{"compound": "Pt9CdIn2", "space_group": "P-3m1", "method": "DFT-HSE06", "formation energy [eV/atom]": -0.4}
{"compound": "Hf2CuGe", "space_group": "P4/mmm, tetragonal", "method": "DFT-HSE06", "formation energy [eV/atom]": -0.3}
{"compound": "VNiIrPt", "space_group": "Pmmm", "method": "PET-OMat-S (machine-learned potential)", "formation energy [eV/atom]": -0.4}
{"compound": "tetragonal PTO", "method": "DFT-HSE06", "formation energy [eV/atom]": -2.4, "measured": "formation enthalpy -1198.7 kJ/mol (macedonite, 298.15 K)"}
{"compound": "CsTh2AsP2", "space_group": "P-3m1", "method": "r²SCAN+rVV10", "formation energy [eV/atom]": -1.3}
{"compound": "YPdAs", "space_group": "P63/mmc, hexagonal", "method": "DFT-r2SCAN", "formation energy [eV/atom]": -1.3}
{"compound": "BaSr2(BO3)2", "space_group": "C2/m", "method": "DFT-r2SCAN", "formation energy [eV/atom]": -3.0}
{"compound": "AgCuSF6", "space_group": "P1, triclinic", "method": "r²SCAN+rVV10", "formation energy [eV/atom]": -1.5}
{"compound": "V3PdCu", "space_group": "I4mm, tetragonal", "method": "DFT-HSE06", "remark": "doubtful: it includes the strain energy of another functional's geometry", "formation energy [eV/atom]": -0.1}
{"compound": "BeZn3S4", "space_group": "P3m1, trigonal", "method": "DFT-PBEsol", "formation energy [eV/atom]": -0.9}
{"compound": "HfNb", "space_group": "Imma", "method": "DFT-r2SCAN", "formation energy [eV/atom]": 0.1}
{"compound": "CsBaGaCl6", "space_group": "P312, trigonal", "method": "MACE-MPA-0+D3(BJ) (machine-learned potential)", "formation energy [eV/atom]": -2.0}
{"compound": "CrSbSe3", "space_group": "Pnma", "method": "r²SCAN+rVV10", "formation energy [eV/atom]": -0.6}
{"compound": "HfNb5C4", "space_group": "C2/m, monoclinic", "method": "DFT-r2SCAN", "formation energy [eV/atom]": -0.6}
{"compound": "SrCdBi2", "space_group": "P4/nmm, tetragonal", "method": "r²SCAN+rVV10", "formation energy [eV/atom]": -0.6}
{"compound": "Cd5MgS3Te3", "space_group": "Cm, monoclinic", "method": "DFT-HSE06", "formation energy [eV/atom]": -0.7}
{"compound": "Ba2CaIn2Sb4", "space_group": "C2/m, monoclinic", "method": "DFT-PBEsol", "formation energy [eV/atom]": -0.7}
{"compound": "KLi2CrH6", "space_group": "Pnnm, orthorhombic", "method": "DFT-r2SCAN", "formation energy [eV/atom]": -0.3}
{"compound": "C9H6AuClN3PS3", "space_group": "P-1, triclinic", "method": "r²SCAN+rVV10", "formation energy [eV/atom]": 0.1}
{"compound": "Sb8S9", "space_group": "R-3m, rhombohedral", "method": "rev-vdW-DF2", "formation energy [eV/atom]": -0.3}
{"compound": "VCr3Ni3", "space_group": "Cm, monoclinic", "method": "DFT-r2SCAN", "formation energy [eV/atom]": -0.1}
{"compound": "Ta3W2Mo", "space_group": "P4/mmm, tetragonal", "method": "SevenNet-l3i5 (machine-learned potential)", "formation energy [eV/atom]": -0.2}
{"compound": "MgHfBi", "space_group": "P4/nmm, tetragonal", "method": "DFT-r2SCAN", "formation energy [eV/atom]": -0.3}
{"compound": "Zr5GaBi3", "space_group": "P63/mcm, hexagonal", "method": "DFT-r2SCAN", "formation energy [eV/atom]": -0.6}
{"compound": "W3TeO12", "space_group": "P1, triclinic", "method": "r²SCAN+U", "formation energy [eV/atom]": -1.9}
{"compound": "FrRb2HgF6", "space_group": "P21/c, monoclinic", "method": "DFT-r2SCAN", "formation energy [eV/atom]": -2.3}
{"compound": "LaY3C8", "space_group": "Immm, orthorhombic", "method": "DFT-r2SCAN", "formation energy [eV/atom]": -0.4}
{"compound": "CaIn6Ga", "space_group": "P4/mmm, tetragonal", "method": "DFT-r2SCAN", "formation energy [eV/atom]": -0.2}
{"compound": "Ca3AlSn2", "space_group": "Pnma, orthorhombic", "method": "DFT-r2SCAN", "formation energy [eV/atom]": -0.6}
{"compound": "Rh2CuGe", "space_group": "Fm-3m, cubic", "method": "DFT-HSE06", "remark": "doubtful: it includes the strain energy of another functional's geometry", "formation energy [eV/atom]": -0.6}
{"compound": "HfZr3Pd2", "space_group": "P4mm, tetragonal", "method": "vdW-DF-cx", "formation energy [eV/atom]": -0.5}
{"compound": "BiAm3Ru4O14", "space_group": "R-3m, rhombohedral", "method": "DFT-r2SCAN", "formation energy [eV/atom]": -1.9}